DFT results

With DFT-PBE, we obtain for Be1 La1 O1 Sb1 [P4/nmm] a cell volume of 160.0 Å³ and a number of atoms in the cell of 8. With PET-OMAD-S (machine-learned potential), we obtain for Ag1 Al2 Pd1 Ti2 [P-6m2] a volume of the conventional unit cell of 92.86 Å³ and a number of atoms in the cell of 6. With PET-MAD-S 1.6+D3(BJ) (machine-learned potential), we obtain for Bi2 Cs1 Li3 Na2 [P3m1] a unit cell volume of 251.5 Å³ and a number of formula units Z of 1. Calculations on K2MgH4 [I4/mmm] with DFT-HSE06 yield a unit cell volume (Z = 2) of 218.8 Å³ and a volume per atom of 15.63 Å³. Calculations on Ge1 O8 Si2 Sn1 [Immm] with MACE-MPA-0 (machine-learned potential) yield a volume of the conventional unit cell (24 atoms) of 229.5 Å³. With GFN1-xTB (tight binding), we obtain for Ge5 Si3 [P-4m2] a cell volume of 186.7 Å³ and a number of formula units Z of 1. With rev-vdW-DF2, we obtain for Sn2O3 [R-3] a unit-cell volume (hexagonal axes) of 520.8 Å³ and a number of formula units Z of 6. With SevenNet-l3i5 (machine-learned potential), we obtain for Au1 Ca1 [Cmcm] a unit cell volume of 207.1 Å³ and a number of atoms in the cell of 8. Calculations on B1 Eu1 Ni4 [P6/mmm] with DFT-r2SCAN yield a unit-cell volume of 150.2 Å³ and a number of formula units Z of 2. With rMS-RPBEl, we obtain for As1 Hf1 Mg2 O6 [R3] a conventional cell volume (hexagonal axes, Z = 3) of 337.1 Å³ and a volume per atom of 11.24 Å³. Calculations on Ag1 Hg4 [Im-3m] with DFT-r2SCAN yield a volume of the unit cell of 273.6 Å³, a number of atoms in the cell of 10 and a volume per atom of 27.36 Å³. Calculations on C₅H₈NO₃PS [P2₁/c] with HSE06+D3 yield a conventional cell volume (76 atoms) of 778.6 Å³. Calculations on Be3Hg2ZnS6 [P3m1] with DFT (LDA) yield a cell volume (12 atoms) of 214.9 Å³. With DFT (LDA), we obtain for Ge1 In2 Mg1 N4 [I-42m] a unit cell volume (Z = 2) of 211.0 Å³ and a volume per atom of 13.19 Å³. Calculations on Nb2IrNiSi2 [R-3m] with DFT-PBEsol yield a unit cell volume (hexagonal axes) of 293.3 Å³, a number of atoms in the cell of 18 and a volume per atom of 16.29 Å³. With DFT-HSE06, we obtain for Sc8Te3Se9 [C2] a unit cell volume of 1026 Å³ and a number of formula units Z of 2. Calculations on AuAlBr4 [P-42c] with DFT-r2SCAN yield a cell volume (Z = 2) of 396.1 Å³ and a volume per atom of 33.01 Å³. Calculations on La2ScInO6 [R3] with DFT-r2SCAN yield a cell volume V (hexagonal axes) of 414.0 Å³ and a number of formula units Z of 3. Calculations on Mn1 O4 Rh1 [P2₁] with rVV10 yield a cell volume of 136.4 Å³ and a number of atoms in the cell of 12. Calculations on rock-salt LaP [Fm-3m] with PET-MAD-S 1.6 (machine-learned potential) yield a unit cell volume of 218.8 Å³, a number of formula units Z of 4 and a volume per atom of 27.35 Å³. With r2SCAN+U, we obtain for K2CoVO4(OH) [P21] a volume of the conventional unit cell of 317.4 Å³ and a number of formula units Z of 2. With r2SCAN+rVV10, we obtain for As2 Se1 Zn4 [C2] a unit cell volume of 1147 Å³, a number of formula units Z of 8 and a volume per atom of 20.49 Å³. With WC, we obtain for β1-ZnPd a unit cell volume (Z = 1) of 27.47 Å³. Calculations on Ge1 Pt2 Si1 [P2₁] with DFT-PBE yield a cell volume (8 atoms) of 135.0 Å³. With HSE06+D3(BJ), we obtain for Fe1 S1 [P4/nmm] a conventional cell volume of 59.12 Å³ and a number of formula units Z of 2. With MACE-MPA-0 (machine-learned potential), we obtain for tetragonal LiInO₂ a unit cell volume of 181.6 Å³, a number of atoms in the cell of 16 and a volume per atom of 11.35 Å³. With DFT-HSE06, we obtain for FrLiTe [P4/nmm] a unit cell volume of 219.2 Å³ and a number of atoms in the cell of 6. With DFT-r2SCAN, we obtain for N4 Se1 Zn3 [Pmn2₁] a unit-cell volume of 184.6 Å³ and a number of atoms in the cell of 16. Calculations on As1 In3 Sb2 [I4/mmm] with DFT-PBE yield a volume of the unit cell (Z = 2) of 327.7 Å³. With PBEsol+D3, we obtain for monoclinic In₂Ge₂O₇ a conventional cell volume of 287.9 Å³ and a number of formula units Z of 2. Calculations on Mg3Y6Al2In [Immm] with DFT-HSE06 yield a volume of the unit cell of 609.7 Å³ and a number of formula units Z of 2. With PET-OMAD-S+D3(BJ) (machine-learned potential), we obtain for Lu1 O3 Y1 [Pnma] a cell volume V (Z = 4) of 261.5 Å³ and a volume per atom of 13.08 Å³.